According to PBE0, SrPtSeO6 in P312, trigonal has a theoretical energy gap of 4.81 eV.

At the DFT-r2SCAN level, LaZn2Al6 in P4/mmm, tetragonal shows a reflectivity at 450 nm of 77 %, a reflectivity at 550 nm of 77 %, a reflectivity at 633 nm of 73 % and a reflectivity at 650 nm of 73 %.

At the evGW0@r2SCAN level, Rb2LiBiCl6 in Fm-3m, cubic shows a theoretical Eg^dir of 6.447 eV.

At the r2SCAN+rVV10 with HSE06 band edges level, F on Te's site in LaYTe3 in Cmcm (site 8f at 0 0.35 0.56, in the growth that favours it most) shows a defect formation enthalpy with the Fermi energy at midgap of 0.94 eV.

At the DFT-r2SCAN level, Fe2TaGe in Fm-3m, cubic shows a normalized volume derivative of the magnetic moment, (V/M)(dM/dV) of 2.59 and an inverse volume compressibility of 192 GPa.

According to DFT-r2SCAN, LaAg2Al10 in Fmmm, orthorhombic has a spectral width of the indefinite-permittivity range of 0.00 eV and a mean imaginary part of the interband dielectric function from 800 to 2500 nm of 82.

According to DFT-r2SCAN, Sc2NiIrIn4 in Amm2, orthorhombic has an Im ε_inter at ħω = 0.5 eV of 59, an Im ε_inter at ħω = 0.75 eV of 38, an Im ε_inter at ħω = 1 eV of 30, an Im ε_inter at ħω = 1.25 eV of 27, an Im ε_inter at ħω = 1.5 eV of 24 and an Im ε_inter at ħω = 2 eV of 19.

According to DFT-r2SCAN, RhSbO4 in Cmmm, orthorhombic has a σ_abs/V for a small spherical nanoparticle in water at λ = 400–700 nm of 4.7 μm²/μm³ and a σ_abs/V for a small spherical nanoparticle in water at λ = 700–1350 nm of 0.44 μm²/μm³.

According to r2SCAN+rVV10 with HSE06 band edges, cubic MgTe2(100)/cubic KBr(100) has a valence band discontinuity ΔEv (positive if higher in MgTe2) of 1.48 eV and a conduction band discontinuity ΔEc (positive if higher in MgTe2) of -2.30 eV.

According to DFT-r2SCAN, Co2Pd9Cu in P4/mmm has a Co-3d N(EF) per eV per Co atom of 0.87, a Pd-4d N(EF) per eV per Pd atom of 0.89 and a Cu-3d N(EF) per eV per Cu atom of 0.22.

At the DFT-r2SCAN level, BaRhSnGe in P4/nmm, tetragonal shows an unscreened plasma frequency of 4.80 eV, a Fermi velocity vF (rms) of 8.01 ×10⁵ m/s, a product of resistivity and mean free path of 20.7 ×10⁻¹⁶ Ω m², a ħω_p,min of 1.57 eV, a largest intraband plasma frequency of 5.77 eV and a ρ × λ (best axis) of 15.2 ×10⁻¹⁶ Ω m².

According to r2SCAN+rVV10, C5H12N2S in C2/c, monoclinic has an E above hull of 147 meV atom⁻¹, a cohesive energy Ec of 4.09 eV/atom and a D_calc of 1.29 g/cc.

According to DFT-r2SCAN, Ca2Au2Sn in P4/mbm, tetragonal has an average partial charge on calcium by Bader partitioning of 1.41 e, an average partial charge on gold by Bader partitioning of -1.19 e and an average partial charge on tin by Bader partitioning of -0.44 e.

At the DFT-r2SCAN level, Co2MoGa in Fm-3m, cubic shows an electronic density of states at the Fermi level N(EF) of 0.67 per eV per atom.

At the r2SCAN+rVV10 level, RbK3Tl4Cl8 in R-3m, rhombohedral shows an E above hull of 24 meV atom⁻¹, a cohesive energy Ec of 3.20 eV/atom, a D_calc of 4.24 g/cc and an energy of formation including the spin-orbit interaction of -1.682 eV/atom.

At the r2SCAN with HSE06 band edges level, a missing fluorine atom (VF) in α-PbO2-type magnesium fluoride (in the growth limit that most favours this defect) shows a charge-state +1 formation energy (EF at the VB maximum) of -5.62 eV, a charge-state 0 formation energy (EF at the VB maximum) of 1.55 eV and a charge-state -1 formation energy (EF at the VB maximum) of 10.02 eV.

According to DFT-r2SCAN, Al3P2Bi in P-4m2, tetragonal has a harmonic average of the effective mass of holes over crystal directions of 0.313 mₑ.

At the DFT-r2SCAN level, Mo2Ru2CN in Pm, monoclinic shows an electrical resistivity at 300 K of 51.7 uOhm cm.

At the DFT-r2SCAN level, the (10-10) surface plane of HfNb2C3 in P-3m1, trigonal (slab thickness = 5.5 Å) shows a work function of 4.30 eV.

According to r2SCAN+rVV10, the (10-1) surface plane of Ba2ZnAsN in P21/m, monoclinic (As termination above Ba, from the bulk band edges) has an E_vac − E_VBM of 3.12 eV.

According to r2SCAN + SOC, BaMgSi in Pnma (remark: The undoped crystal's own electrons and holes change the coefficient by 10 μV/K or more up to 10¹⁸ per cm³ at 300 K, up to 10¹⁹ at 600 K and up to 10²⁰ at 900 K, and the second set's often at heavier doping and lower temperature too. Those values hang on the gap, and on giving electrons and holes the same relaxation time. r2SCAN usually makes a gap too narrow. HSE06 gives these bands a gap of 0.37 eV) has an intrinsic Seebeck coefficient at 300 K of 169 μV/K, an intrinsic Seebeck coefficient at 600 K of 57 μV/K and an intrinsic Seebeck coefficient at 900 K of 24 μV/K.

According to r2SCAN with HSE06 band edges, PdSb2 on a CdTe(001) substrate (remark: this method failed its lab check) has an n-type barrier height of 0.45 eV and a p-type barrier height of 0.80 eV.

According to DFT-PBEsol, Zr6CoRu3Sn6 in P-6 has a theoretical energy gap of 0.00 eV.

According to DFT-r2SCAN, mercury substituting for gallium (HgGa) (site 2 of 5) in Rh3Ga5 in P-1, triclinic (1 in every 20 substituted) has a lattice parameter along the a axis of 5.021 Å, a lattice parameter b of 6.644 Å, a c-axis length of 7.926 Å, a ⟨d⟩ from the doped site to its 7 NNs of 2.713 Å and a relative change in volume per atom of 1.693 %.